DFT results

We ran r²SCAN on tetragonal AgCoZr4 (P4/mmm) and found that its magnetic moment is 0.00 Bohr magnetons per atom.
We ran r²SCAN on tetragonal MgFrSb (P4/nmm) and found that its magnetic moment is 0.00 Bohr magnetons per atom.
When rhombohedral Zn4MgTe4Se (R3m) is calculated with HSE06+D3, the magnetic moment is 0.00 Bohr magnetons per atom.
We ran r²SCAN on tetragonal CoNb2B2 (P4/mbm) and found that its magnetic moment is 0.41 Bohr magnetons per atom.
When hexagonal Mn2Ti3Ge3 (P6_3/mcm) is calculated with r²SCAN, the magnetic moment is 0.00 Bohr magnetons per atom.
When BiFeOTe2 (P1) is calculated with r²SCAN, the magnetic moment is 0.00 Bohr magnetons per atom.
We ran r2SCAN+rVV10 on orthorhombic Ni2SbP (Pnma) and found that its magnetic moment is 0.00 Bohr magnetons per atom.
When monoclinic Pu3AlRb2O12 (C2/m) is calculated with r2SCAN+U, the magnetic moment is 0.00 Bohr magnetons per atom.
When rhombohedral Ti5B8C (R-3m) is calculated with r²SCAN, the magnetic moment is 0.00 Bohr magnetons per atom.
We ran r2SCAN+rVV10 on orthorhombic OsOCl2 (Immm) and found that its magnetic moment is 0.00 Bohr magnetons per atom.
When trigonal ZnBaO2 (P3_121) is calculated with B3LYP, the magnetic moment is 0.00 Bohr magnetons per atom.
When tetragonal BiMn2Te (I4/mmm) is calculated with r²SCAN, the magnetic moment is 0.00 Bohr magnetons per atom.
When triclinic CdAgCl6 (P-1) is calculated with r2SCAN+rVV10, the magnetic moment is 0.00 Bohr magnetons per atom.
We ran r²SCAN on monoclinic Ba2OsO6H (Cm) and found that its magnetic moment is 0.00 Bohr magnetons per atom.
We ran r2SCAN+U+rVV10 on cubic VSnRb2I6 (Fm-3m) and found that its magnetic moment is 0.00 Bohr magnetons per atom.
When monoclinic Cu4MnMgSi2S8 (Pm) is calculated with r²SCAN, the magnetic moment is 0.31 Bohr magnetons per atom.